Mg2NiCuGe2 (Ibam) / DFT-r2SCAN / electric field gradient Vzz at Mg: -0.91 ×10²¹ V/m² / EFG asymmetry parameter η at the Mg site: 0.02 / Mg quadrupolar coupling constant CQ (absolute value): 4.36 MHz / highest-frequency Mg NQR line: 1.31 MHz / electric field gradient Vzz at Ni: 0.67 ×10²¹ V/m² / EFG asymmetry parameter η at the Ni site: 0.85
FrCoAlF6 (Imma) / r2SCAN+U / electric field gradient Vzz at Fr: -1.50 ×10²¹ V/m² / EFG asymmetry parameter η at the Fr site: 0.77 / electric field gradient Vzz at Co: 9.28 ×10²¹ V/m² / EFG asymmetry parameter η at the Co site: 0.38 / Co quadrupolar coupling constant CQ (absolute value): 94.3 MHz / highest-frequency Co NQR line: 19.9 MHz
ScHfN2 (R-3m) / DFT-r2SCAN / electric field gradient Vzz at Sc: 0.02 ×10²¹ V/m² / electric field gradient Vzz at Hf: 0.39 ×10²¹ V/m² / EFG asymmetry parameter η at the Hf site: 0.00 / Hf quadrupolar coupling constant CQ (absolute value): 32.2 MHz / highest-frequency Hf NQR line: 6.89 MHz / electric field gradient Vzz at N: -0.01 ×10²¹ V/m²
KSrFeCmO6 (F-43m) / r2SCAN+U / electric field gradient Vzz at K: 0.00 ×10²¹ V/m² / electric field gradient Vzz at Sr: 0.00 ×10²¹ V/m² / electric field gradient Vzz at Fe: 0.00 ×10²¹ V/m² / electric field gradient Vzz at Cm: 0.00 ×10²¹ V/m² / electric field gradient Vzz at O: 11.0 ×10²¹ V/m² / EFG asymmetry parameter η at the O site: 0.28